First-principles data

We ran the Boltzmann equation for a metal (r²SCAN, scaled by Ziman's formula, with PBEsol's spin-orbit correction) on Hf3BeB5 (P-62m) (spin-orbit: if heavy) and found that its Ziman resistivity ρ_e-ph at T = 77 K (r²SCAN plus SOC correction, if any) is 0.75 μΩ cm.
When cubic HfSb (P213) is calculated with the Boltzmann equation for a metal (r²SCAN, scaled by Ziman's formula, with PBEsol's spin-orbit correction), the Ziman resistivity ρ_e-ph at T = 77 K (r²SCAN plus SOC correction, if any) is 4.20 μΩ cm.
When hexagonal LiPt (P-6m2) is calculated with the Boltzmann equation for a metal (r²SCAN, scaled by Ziman's formula, with PBEsol's spin-orbit correction), the Ziman resistivity ρ_e-ph at T = 77 K (r²SCAN plus SOC correction, if any) is 0.89 μΩ cm.